Simulation summary

We ran GGA-PBEsol on Sr2Rh2Fe [Immm] (remark: not the ground state) and found that its cell volume V is 214.4 Å³ and its number of atoms in the cell is 10.
We ran r2SCAN+rVV10 on Ni5CuIn9 [P31m] and found that its cell volume V (Z = 1) is 263.1 Å³.
We ran SevenNet-l3i5 (machine-learned potential) on ScAl3O6 [Cm] and found that its cell volume V (Z = 2) is 211.5 Å³ and its volume per atom is 10.57 Å³.
When monoclinic SiAsS3 [C2/m] is calculated with vdW-DF-cx, the cell volume V (Z = 4) is 443.4 Å³.
We ran HSE on monoclinic Ga2SnTe4 [C2/m] (remark: doubtful: this method may have relaxed the cell to another structure than the given one) and found that its cell volume V is 475.2 Å³, its number of formula units Z is 2 and its volume per atom is 33.94 Å³.
When orthorhombic Ti3Ir2CuGaAl2 [Amm2] is calculated with r²SCAN, the cell volume V is 266.4 Å³, the number of formula units Z is 2 and the volume per atom is 14.80 Å³.
When trigonal ordered HgSe0.5Te0.5 [P3m1] is calculated with r2SCAN+SOC, the cell volume V is 385.9 Å³, the number of atoms in the cell is 12 and the volume per atom is 32.16 Å³.
When monoclinic HgCd2S3 [Cc] is calculated with r²SCAN, the cell volume V is 614.2 Å³ and the number of formula units Z is 4.
When TaNbO5 [Pmc21] is calculated with GGA-PBE, the cell volume V is 250.0 Å³ and the number of atoms in the cell is 14.
When Li5Pd4Zn2Ga7 [P-3m1] is calculated with r²SCAN, the cell volume V (Z = 1) is 254.7 Å³ and the volume per atom is 14.15 Å³.
We ran r²SCAN on monoclinic Ga5AlNP5 [Cm] and found that its cell volume V (Z = 2) is 448.3 Å³.
We ran GGA-PBEsol on orthorhombic ordered Ba0.25Sr0.75Sn0.25Ge0.75 [Pmm2] and found that its cell volume V (8 atoms) is 243.6 Å³.
We ran r²SCAN on monoclinic ordered Sc3Al0.5Ga0.5Si2 [C2/m] and found that its cell volume V (24 atoms) is 448.4 Å³.
We ran PET-MAD-S 1.6 (machine-learned potential) on orthorhombic Ga3AsN2 [Cmc2_1] and found that its cell volume V (24 atoms) is 345.2 Å³.
We ran HSE on rhombohedral VMoF6 [R-3] and found that its cell volume V (hexagonal axes, 24 atoms) is 336.9 Å³ and its volume per atom is 14.04 Å³.
We ran SevenNet-l3i5 (machine-learned potential) on trigonal Ru2IrO6 [P-3m1] and found that its cell volume V (Z = 1) is 86.81 Å³ and its volume per atom is 9.646 Å³.
We ran PET-OMat-S (machine-learned potential) on orthorhombic Co3Pd3In2Bi2 [Pmm2] and found that its cell volume V is 186.9 Å³ and its number of formula units Z is 1.
When rhombohedral WPt5 [R32] is calculated with EAM (force field), the cell volume V (hexagonal axes) is 282.1 Å³ and the number of atoms in the cell is 18.
We ran GGA-PBE on orthorhombic Ir3CuAl12 [Pmm2] and found that its cell volume V (Z = 1) is 249.4 Å³.
When tetragonal La4SnSe3 [I4/mmm] is calculated with SG4, the cell volume V is 461.9 Å³, the number of formula units Z is 2 and the volume per atom is 28.87 Å³.
When tetragonal NpRh2As2 [P4/nmm] is calculated with GGA-PBE, the cell volume V (Z = 2) is 180.4 Å³.
We ran r²SCAN on Fe2NiB [I-4] and found that its cell volume V is 308.9 Å³ and its number of atoms in the cell is 32.
When MgZr16As15 [Im-3m] is calculated with r²SCAN, the cell volume V (Z = 2) is 1310 Å³.
We ran r²SCAN on tetragonal Hf4W [I4/m] and found that its cell volume V is 209.4 Å³ and its number of formula units Z is 2.
When SnSi2CGe2 [Imm2] is calculated with LDA, the cell volume V (Z = 2) is 223.2 Å³.
When monoclinic Ba2PdAu [P2_1/m] is calculated with r²SCAN, the cell volume V (Z = 2) is 258.2 Å³.
We ran PET-OMat-S (machine-learned potential) on trigonal CoNiCu [P3m1] and found that its cell volume V (3 atoms) is 33.40 Å³ and its volume per atom is 11.13 Å³.
We ran PET-OMAD-S (machine-learned potential) on rhombohedral KIrS2 [R3m] and found that its cell volume V (hexagonal axes) is 236.5 Å³, its number of atoms in the cell is 12 and its volume per atom is 19.71 Å³.
When Cu5Sn [R32] is calculated with PET-MAD-S 1.6 (machine-learned potential), the cell volume V (hexagonal axes) is 237.6 Å³ and the number of atoms in the cell is 18.
When rhombohedral CsPbF3 (caesium lead fluoride) [R3m] is calculated with r2SCAN+rVV10, the cell volume V (hexagonal axes) is 327.3 Å³ and the number of formula units Z is 3.
When orthorhombic HfTiN [Pmn2_1] is calculated with SevenNet-l3i5 (machine-learned potential), the cell volume V is 83.55 Å³, the number of atoms in the cell is 6 and the volume per atom is 13.92 Å³.
We ran GGA-PBEsol on wurtzite GaN [P63mc] and found that its cell volume V is 45.44 Å³, its number of atoms in the cell is 4 and its volume per atom is 11.36 Å³.